Task: estimate the r2SCAN result for CsHSe in R3m.
Answer: volume of the unit cell (hexagonal axes, Z = 3) 308.3 Å³

Task: estimate the PBE result for InN in F-43m.
Answer: volume of the unit cell 128.9 Å³ and number of formula units Z 4

Q: What does r2SCAN give for Li8Th3ZrTe12 in P2?
A: The volume of the unit cell (Z = 1) is 698.2 Å³.

Task: estimate the PBE result for Al₇P₃Sb₄ in C2.
Answer: volume of the unit cell 718.7 Å³ and number of formula units Z 2

Task: estimate the rev-vdW-DF2 result for ruthenium tetraoxide (RuO₄) in C2/c.
Answer: volume of the unit cell 306.1 Å³, number of formula units Z 4 and volume per atom 15.30 Å³

Task: estimate the r2SCAN result for Ca₅Sb₂Te₂ in C2/m.
Answer: volume of the unit cell (18 atoms) 663.3 Å³ and volume per atom 36.85 Å³

Task: estimate the r2SCAN result for AlGaNAs in P3m1.
Answer: volume of the unit cell (Z = 1) 65.00 Å³

Q: What does HSE12s+SOC give for VZrTi₂Ge₂ in P4̄m2?
A: The volume of the unit cell is 100.4 Å³ and the number of atoms in the cell is 6.

Q: What does r2SCAN+rVV10 give for TiGeTe in P4/nmm?
A: The volume of the unit cell (6 atoms) is 124.5 Å³.

Q: What does PBEsol give for Th3P4-type La₃Te₄?
A: The volume of the unit cell is 863.8 Å³ and the number of formula units Z is 4.

Task: estimate the OFR2 result for manganese aluminum (MnAl) in P4/mmm.
Answer: volume of the unit cell (2 atoms) 25.86 Å³

Task: estimate the r2SCAN result for B2 ZnNd.
Answer: volume of the unit cell (Z = 1) 49.40 Å³ and volume per atom 24.70 Å³